Crystal; Symmetry; Method; Result
Ni2KSe2; I4/mmm; r2SCAN+rVV10; "volume of the unit cell 196.9 Å³; number of atoms in the cell 10"
Zn4Mg2SeTe5; P3m1; DFT-LDA; "unit cell volume (12 atoms) 333.6 Å³; volume per atom 27.80 Å³"
VTaO5; P4/n; r²SCAN; "cell volume V 181.7 Å³; number of atoms in the cell 14"
AlBP2; R3m; PET-OMat-S (machine-learned potential); "unit cell volume (hexagonal axes) 193.9 Å³; number of atoms in the cell 12; volume per atom 16.16 Å³"